## orthorhombic AlFeO₃
r2SCAN+U results
volume of the conventional unit cell: 395.6 Å³
number of formula units Z: 8

## In₆Au₃Ca₂ (P6̄2m, hexagonal)
DFT-r2SCAN results
volume of the conventional unit cell (Z = 1): 274.9 Å³

## CoPt₂Ni (P4/mmm, tetragonal)
DFT-r2SCAN results
volume of the conventional unit cell (Z = 1): 53.26 Å³

## B2 CdSc (Pm3̄m, cubic)
SevenNet-0 (machine-learned potential) results
volume of the conventional unit cell: 44.59 Å³
number of formula units Z: 1

## GaCoHfMg (F4̄3m, cubic)
r2SCAN-L results
volume of the conventional unit cell: 251.0 Å³
number of formula units Z: 4

## Al₃FeSc₁₂ (Cmmm, orthorhombic)
DFT-r2SCAN results
volume of the conventional unit cell: 1383 Å³
number of formula units Z: 4

## Ir2VAl (Fm-3m)
DFT-r2SCAN results
volume of the conventional unit cell (16 atoms): 223.9 Å³
volume per atom: 14.00 Å³

## Ca2SbI (P3m1)
SCAN results
volume of the conventional unit cell (Z = 1): 156.5 Å³

## Mg5Al16O3 (I4/mmm)
DFT-PBEsol results
volume of the conventional unit cell (Z = 2): 728.2 Å³
volume per atom: 15.17 Å³

## PbNi₃PtSi (P3m1, trigonal)
SevenNet-l3i5 (machine-learned potential) results
volume of the conventional unit cell: 176.3 Å³
number of formula units Z: 2

## M'-lutetium tantalate
DFT-r2SCAN results
volume of the conventional unit cell (Z = 2): 142.7 Å³

## Mo₃S₃Se₂Te (Cm, monoclinic)
HSE06+D3(BJ) results
volume of the conventional unit cell: 332.3 Å³
number of atoms in the cell: 18
volume per atom: 18.46 Å³

## BiMnS₂ (C2/m, monoclinic)
HISS results
remark: doubtful
volume of the conventional unit cell (Z = 2): 181.1 Å³

## PbSiGe₂ (P3m1, trigonal)
DFT (LDA) results
volume of the conventional unit cell: 98.80 Å³
number of formula units Z: 1

## Ga2S3 (Pbcn)
DFT-PBEsol results
volume of the conventional unit cell (20 atoms): 349.0 Å³

## RuMn₂C₆N₆ (P3̄1m, trigonal)
DFT-HSE06 results
remark: not the ground state
volume of the conventional unit cell: 216.8 Å³
number of formula units Z: 1

## NbVCN (Pmm2, orthorhombic)
DFT-PBEsol results
volume of the conventional unit cell: 90.78 Å³
number of atoms in the cell: 8

## SrPbNF (R3m, rhombohedral)
DFT-PBEsol results
remark: doubtful
volume of the conventional unit cell (hexagonal axes, 12 atoms): 238.7 Å³
volume per atom: 19.89 Å³

## Cu₄Zn₂Pt (I4/mmm, tetragonal)
DFT-r2SCAN results
volume of the conventional unit cell (Z = 2): 195.0 Å³
volume per atom: 13.93 Å³

## TaTl₃S₄ (I4̄3m, cubic)
DFT (LDA) results
volume of the conventional unit cell (16 atoms): 413.5 Å³
volume per atom: 25.84 Å³

## anti-CdI2-type Ti2O (P-3m1)
r2SCAN+rVV10 results
volume of the conventional unit cell (Z = 1): 36.06 Å³

## SnNiRhPrSb (P4/nmm, tetragonal)
PET-OMat-S (machine-learned potential) results
volume of the conventional unit cell: 206.0 Å³
number of formula units Z: 2
volume per atom: 20.60 Å³

## GaAl₃Sb₄ (P4̄3m, cubic)
DFT-PBEsol results
volume of the conventional unit cell: 233.2 Å³
number of formula units Z: 1

## Mg₃SeS₂ (Cmcm, orthorhombic)
r2SCAN+rVV10 results
volume of the conventional unit cell (Z = 4): 443.5 Å³